Q: What does r2SCAN, from the optical spectrum give for Ca3Ni2Sn7 (Cmmm, #65)?
A: The plasma energy of the free electrons is 4.46 eV.

Q: What does r2SCAN, from the optical spectrum give for Sc4NbOs4Rh (P4/m)?
A: The plasma energy of the free electrons is 5.61 eV.

Task: estimate the r2SCAN+rVV10, from the optical spectrum result for Lu3HfTe4 (Pm-3m).
Answer: plasma energy of the free electrons 3.90 eV

Q: What does r2SCAN, from the optical spectrum give for Pd3Te8 (R-3, #148)?
A: The plasma energy of the free electrons is 4.64 eV.